DFT results

Calculations on cadmium disulfate (P-1) with r2SCAN meta-GGA yield a formation energy of -1.40 eV per atom. Calculations on 2H-silver gallium oxide with DFT (PBEsol) yield a lowest optical phonon at the zone centre (negative if imaginary) of 36.46 cm⁻¹, a mean lattice thermal conductivity at 300 K of 21.95 W/(m K), a lattice thermal conductivity across the c axis at 300 K of 19.75 W/(m K), a lattice thermal conductivity along the c axis at 300 K of 26.35 W/(m K) and a mean lattice thermal conductivity at 300 K with a single isotope of each element of 22.25 W/(m K).